Simulation summary

With PET-MAD-S 1.6 (machine-learned potential), we obtain for tetragonal Cu2LaSi2 [I4/mmm, no. 139] a volume of the conventional unit cell (10 atoms) of 169.0 Å³.
With PBEsol, we obtain for triclinic TaTi5 [P-1, no. 2] a unit-cell volume (6 atoms) of 100.7 Å³.
With PET-MAD-S 1.6 (machine-learned potential), we obtain for cubic CsPo [F-43m, no. 216] a unit cell volume (Z = 4) of 788.0 Å³ and a volume per atom of 98.50 Å³.
Calculations on monoclinic ordered LaAl0.75Ga0.25 [C2/m, no. 12] with HSE06 yield a volume of the unit cell of 422.7 Å³, a number of atoms in the cell of 16 and a volume per atom of 26.42 Å³.
With r²SCAN+rVV10, we obtain for orthorhombic AuPd3Mg2 [Cmmm, no. 65] a conventional cell volume of 187.1 Å³ and a number of formula units Z of 2.
Calculations on hexagonal Ga3RhY2 [P6_3/mmc, no. 194] with r2SCAN yield a unit cell volume (12 atoms) of 224.0 Å³.
With SevenNet-l3i5 (machine-learned potential), we obtain for hexagonal Ba2CsPI2 [P-6m2, no. 187] a volume of the unit cell (6 atoms) of 276.3 Å³.
Calculations on tetragonal NiSi3P4 [I-42m, no. 121] with r2SCAN yield a unit cell volume of 276.2 Å³, a number of formula units Z of 2 and a volume per atom of 17.26 Å³.
With r2SCAN, we obtain for orthorhombic V6O13 [Fmmm, no. 69] a cell volume (76 atoms) of 859.6 Å³.
With r2SCAN, we obtain for monoclinic Sn4Ag2Sr3 [C2/m, no. 12] a unit cell volume (18 atoms) of 525.1 Å³ and a volume per atom of 29.17 Å³.
With PBEsol, we obtain for LiCaC2N [C2/m] a unit-cell volume of 247.2 Å³ and a number of atoms in the cell of 20.
Calculations on hexagonal AlPtZr [P-62m, no. 189] with HSE06 yield a volume of the unit cell of 158.8 Å³ and a number of atoms in the cell of 9.
Calculations on orthorhombic AlGa2NP2 [Imm2, no. 44] with r2SCAN yield a cell volume V (Z = 2) of 200.1 Å³ and a volume per atom of 16.67 Å³.
With r2SCAN, we obtain for orthorhombic CrZnN2 [Pna2_1, no. 33] a cell volume (Z = 4) of 180.0 Å³.
Calculations on half-Heusler BiPtLa with RPBE yield a cell volume of 346.7 Å³ and a number of formula units Z of 4.
With PBEsol, we obtain for In4SbN3 [Pm-3m] a unit-cell volume (8 atoms) of 137.1 Å³.
Calculations on VCr [Imma] with r2SCAN yield a conventional cell volume of 97.47 Å³ and a number of formula units Z of 4.
With r2SCAN, we obtain for NiIr3Ge2Si2 [Fmm2] a volume of the conventional unit cell (Z = 4) of 440.7 Å³.
Calculations on cubic ordered Hg0.75Cd0.25Te [P-43m, no. 215] with r²SCAN+rVV10 yield a conventional cell volume (8 atoms) of 277.8 Å³.
Calculations on tetragonal Zr8C4O [P-4m2, no. 115] with r2SCAN yield a cell volume V (13 atoms) of 206.0 Å³ and a volume per atom of 15.85 Å³.
Calculations on orthorhombic Cu3Sr2O5 [Immm, no. 71] with MACE-MPA-0 (machine-learned potential) yield a cell volume (Z = 2) of 254.8 Å³.
Calculations on tetragonal VGdO4 [I4_1/a, no. 88] with r²SCAN+U yield a unit cell volume (Z = 4) of 292.6 Å³.
With AM05, we obtain for CuAgZn2 [Fm-3m] a cell volume V (Z = 4) of 220.0 Å³.
Calculations on tetragonal GaNiFe2 [I4/mmm, no. 139] with r2SCAN yield a cell volume V (8 atoms) of 95.12 Å³.